Computed values

r2SCAN run on Hf2CrFeGe2 in P21/m finished: highest magnetic moment on any atom = 2.75 μ_B, magnetization = 0.00 T, spin polarization ratio at the Fermi energy (absolute value) = 0.0 %, E(lowest non-FM order) − E(FM) = -118 meV per magnetic atom
PBEsol run on AlBN2 in P-4m2, +1.5% shear strain between [001] and [100] finished: K_0 = 270 GPa